DFT results

Crystal, Space group, Case, Theory, Remark, Result
ZnLiK₂F₆, "Fm3̄m, No. 225", -, r2SCAN, -, volume 13 Å³ per atom
AlIn₃Sb₄, "I4̄2m, No. 121", -, r²SCAN+rVV10 and r²SCAN, signs depend on the cell's orientation, piezoelectric stress coefficient (e14) 0.10 C/m²; piezoelectric stress coefficient (e36) 0.11 C/m²
Ga₄RhZr, "Cmcm, No. 63", -, r2SCAN, -, formation energy -0.5 eV per atom
NaPbBi, Cmc21, -, HSE06, -, theoretical band gap 0.0 eV
Pt on AlGaAs2(001), -, -, r2SCAN, -, interface energy -1.31 J/m²
CoBa₂O₃, "Immm, No. 71", -, HSE06, -, lowest optical phonon at the zone centre (negative if imaginary) 72.34 cm⁻¹
GaNiPdMn, "I4̄m2, No. 119", -, TASK, -, net magnetic moment 1.1 μB per atom
Bi₂AgLiS₄, "P2/m, No. 10", "vacant bismuth site, site 1e at 0.5 0.5 0, in the growth that favours it most", r²SCAN with HSE06 band edges, -, formation energy with Fermi level at valence band top (charge +1) 1.60 eV; formation energy with Fermi level at valence band top (charge 0) 1.33 eV; formation energy with Fermi level at valence band top (charge -1) 1.33 eV; formation energy with Fermi level at valence band top (charge -2) 1.33 eV; formation energy with Fermi level at valence band top (charge -3) 1.34 eV
Rh₂Mn, "C2/m, No. 12", -, SevenNet-0 (machine-learned potential), not the ground state, formation energy -0.1 eV per atom
Ge(BF4)2, C2, -, r²SCAN+rVV10, -, electron mass within layers 1.9 m_e; electron density of states mass 1.8 m_e; effective density of conduction states at 300 K 6.2e+19 per cm³; distance to the next conduction band 1.08 eV; hole mass 5.7 m_e; hole mass within layers 5.7 m_e
Co₄SrGe₆, "I4̄2m, No. 121", -, r2SCAN, -, mean interband ε2 from 800 to 2500 nm 12
Cr₂Ca₃H₁₂, "P3̄m1, No. 164", -, r2SCAN, -, net magnetic moment 0.0 μB per atom
NO₄SF, "R3m, No. 160", -, rev-vdW-DF2, -, density 2.02 g/cm³; energy above competing phases 53 meV/atom
As₈Te₃, "R3̄m, No. 166", -1.5% biaxial strain in the (0001) plane, BEEF-vdW, -, density of states within about 0.4 eV of the Fermi level 0.204 states/eV per atom
lead(II) squarate, "I4/mcm, No. 140", -, r²SCAN+rVV10, -, formation energy -0.7 eV per atom
P4mm lead titanate (100) covered by Pnma antimony selenide (100), -, -, r²SCAN+rVV10 with HSE06 band edges, -, valence offset (film less substrate) 0.20 eV; conduction offset (film less substrate) -1.32 eV
SnYF₇(001) surface, "P2₁, No. 4", "F-terminated, with 2 F beneath, from the bulk band edges", HSE06, -, surface ionization energy 12.1 eV
2H delafossite copper aluminum dioxide, -, -, r2SCAN, -, theoretical band gap 2.3 eV
TiSc₂N₃, "P3̄m1, No. 164", "double counting: following, bands: pbesol, kelvin: 600", PBEsol+DMFT at 600 K, -, "magnetic ions' share of the states at the poorer edge of the gap by DMFT, taken as 0 if there is no gap or a wide band sets it 0.00 %"
MnSr₃AsF₅, "R3̄m, No. 166", -, r²SCAN+U, -, largest atomic moment 4.28 μB; magnetisation 0.00 T; lead of parallel spins over the best other order -209 meV per magnetic atom
Hf₃Te₂, "I4/mmm, No. 139", -, HSE06, -, theoretical band gap 0.0 eV
PbNaCsCl₆, "P312, No. 149", -, r²SCAN+rVV10, -, nearest neighbours (Pb–Cl) 2.55 Å; nearest neighbours (Na–Cl) 2.76 Å; nearest neighbours (Cs–Cl) 3.43 Å
Ti₂Tb₂O₅S₂, "I4/mmm, No. 139", -, r2SCAN, -, mean longitudinal polar phonon 69 meV
caesium tetrafluoroberyllate, "Pnma, No. 62", -, r2SCAN, -, electron density of states mass 0.46 m_e; effective density of conduction states at 300 K 7.8e+18 per cm³; distance to the next conduction band 0.87 eV; hole mass 14 m_e; hole density of states mass 15 m_e; effective density of valence states at 300 K 1.4e+21 per cm³